{"formula": "AuRhSr2N", "sg": "No. 123", "xc": "PBEsol", "intrinsic resistivity at 300 K [μΩ-cm]": 7.4}
{"formula": "PtBiTe", "sg": "No. 198", "xc": "PBEsol + spin-orbit coupling", "intrinsic resistivity at 300 K [μΩ-cm]": 48.0}
{"formula": "Ti3B2C2", "sg": "No. 166", "xc": "r2SCAN", "intrinsic resistivity at 300 K [μΩ-cm]": 9.2}
{"formula": "ZrCuSn", "sg": "Pnma", "xc": "r2SCAN", "intrinsic resistivity at 300 K [μΩ-cm]": 32.0}
{"formula": "Sc4Sb3Se", "sg": "No. 65", "xc": "r2SCAN", "intrinsic resistivity at 300 K [μΩ-cm]": 22.0}
{"formula": "Zn2Nb Laves phase", "xc": "r2SCAN", "intrinsic resistivity at 300 K [μΩ-cm]": 36.0}
{"formula": "AuCuBa2", "sg": "No. 26", "xc": "r2SCAN", "intrinsic resistivity at 300 K [μΩ-cm]": 68.0}